| compound | symmetry | case | method | remark | cell volume per atom [A^3/atom] |
|---|---|---|---|---|---|
| BiMnO(AsO4) | P-1 | - | r²SCAN+U | - | 13.9 |
| Mg33Pt16Sn15 | Fmm2 | ISPIN = 1 | r²SCAN | - | 19.5 |
| Co3CuNi4 | Cm | - | GGA-PBEsol | - | 10.5 |
| Na2TlNbBr8 | P-1 | - | r²SCAN+rVV10 | - | 29.6 |
| Ti2ZnAl3 | Cmmm | - | PET-OMat-S (machine-learned potential) | - | 15.7 |
| TbY4N5 | I4/mmm | - | r²SCAN | - | 14.7 |
| RbNaMgTe2 | I-4m2 | - | r²SCAN+rVV10 | - | 34.2 |
| AuAg2Se2 | C2/m | - | r²SCAN | - | 23.9 |
| AgPbBr3 | Pm | - | MACE-MPA-0 (machine-learned potential) | - | 38.6 |
| titanium orthosilicate | Pmmm | under biaxial strain of -1% in the (001) plane | rigid-ion Morse (force field) | - | 9.3 |
| NbS2IBr | P-1 | - | HSE06+D3 | - | 26.9 |
| MgLa3S | Pmmm | - | r²SCAN | - | 33.2 |
| NaLuO2 | P63/mmc | at 2 GPa | SCAN | - | 12.9 |
| PbBiZrNbO7 | P41 | - | r²SCANh | - | 14.4 |
| Na2GeBr2Cl2 | Cmmm | - | PET-OMat-S (machine-learned potential) | - | 28.1 |
| C7H4O3S | P21/c | - | r²SCAN+rVV10 | - | 10.7 |
| YSc2Au | Cmcm | - | r²SCAN | - | 24.7 |
| ScHfPtCu | F-43m | - | r²SCAN | - | 17.4 |
| CaMgRh | P-62m | - | r²SCAN | - | 20.9 |
| CrNbO4 | P2/c | - | r²SCAN+U | - | 10.7 |
| GeSb4Se4 | P-3m1 | - | r²SCAN+D4 | - | 27.5 |
| Ti3Fe2Zn | P4/mmm | at 2.5 GPa | HSE | - | 13.3 |
| W2NiAl3 | R-3m | [0001] axis strained uniaxially by -1.5% | EAM (force field) | doubtful: it relaxed to a cell whose proportions differ from the given one's by over 8% | 15.2 |
| InGa2P3 | P3m1 | - | r²SCAN | - | 22.0 |